Computed values

According to SevenNet-l3i5 (machine-learned potential), MgCo6Ge6 (space group P6/mmm) has a cell volume V (Z = 1) of 171.7 Å³.